Computed values

1. grossite calcium dialuminate, temperature: 300, mass of: Al, mass: 69.7: Boltzmann equation in r²SCAN, with Al's mass set to 69.7 share of the lattice thermal conductivity that is tunnelling between modes at 300 K by the Boltzmann equation in r2SCAN, with one element's mass changed 5.90 %, share of the heat-carrying phonons' scattering that is by four-phonon collisions at 300 K by the Boltzmann equation in r2SCAN, with one element's mass changed 6.1 %, free path beyond which half of the heat is carried at 300 K by the Boltzmann equation in r2SCAN, with one element's mass changed 39.4 nm, lattice thermal conductivity along a at 300 K by the Boltzmann equation in r2SCAN, with one element's mass changed 7.53 W/(m K), lattice thermal conductivity along b at 300 K by the Boltzmann equation in r2SCAN, with one element's mass changed 7.06 W/(m K), lattice thermal conductivity along c at 300 K by the Boltzmann equation in r2SCAN, with one element's mass changed 10.39 W/(m K)
2. SeTeW in P-3m1, temperature: 300, mass of: Se, mass: 32.1: Boltzmann equation in r²SCAN+D4, with Se's mass set to 32.1 share of the lattice thermal conductivity that is tunnelling between modes at 300 K by the Boltzmann equation in r2SCAN, with one element's mass changed 0.00 %, share of the heat-carrying phonons' scattering that is by four-phonon collisions at 300 K by the Boltzmann equation in r2SCAN, with one element's mass changed 3.0 %, free path beyond which half of the heat is carried at 300 K by the Boltzmann equation in r2SCAN, with one element's mass changed 143.7 nm, lattice thermal conductivity along a at 300 K by the Boltzmann equation in r2SCAN, with one element's mass changed 41.39 W/(m K), lattice thermal conductivity along b at 300 K by the Boltzmann equation in r2SCAN, with one element's mass changed 41.39 W/(m K), lattice thermal conductivity along c at 300 K by the Boltzmann equation in r2SCAN, with one element's mass changed 1.89 W/(m K)
3. BeCu2GeTe4 in I-4, temperature: 300, mass of: Be, mass: 65.4: Boltzmann equation in r²SCAN, with Be's mass set to 65.4 share of the lattice thermal conductivity that is tunnelling between modes at 300 K by the Boltzmann equation in r2SCAN, with one element's mass changed 0.66 %, share of the heat-carrying phonons' scattering that is by four-phonon collisions at 300 K by the Boltzmann equation in r2SCAN, with one element's mass changed 12.2 %, free path beyond which half of the heat is carried at 300 K by the Boltzmann equation in r2SCAN, with one element's mass changed 145.8 nm, lattice thermal conductivity along a at 300 K by the Boltzmann equation in r2SCAN, with one element's mass changed 11.43 W/(m K), lattice thermal conductivity along b at 300 K by the Boltzmann equation in r2SCAN, with one element's mass changed 11.43 W/(m K), lattice thermal conductivity along c at 300 K by the Boltzmann equation in r2SCAN, with one element's mass changed 10.71 W/(m K)